r2SCAN predicts that Rh3Ir [P4/mmm, #123] has an average Bader volume per Rh atom of 13.5 Å^3 and an average Bader volume per Ir atom of 14.7 Å^3.
HSE06 predicts that a Te–O defect pair (Te_{Si}–O_{i}) in diamond cubic Si [Fd-3m, #227] has a binding energy Eb (p-type limit, EF = Ev, positive = bound) of 0.13 eV, a binding energy Eb (EF = Ev + Eg/2, positive = bound) of 0.13 eV, a binding energy Eb (n-type limit, EF = Ec, positive = bound) of 0.04 eV and a binding energy Eb (neutral pair from neutral constituents, positive = bound) of 0.04 eV.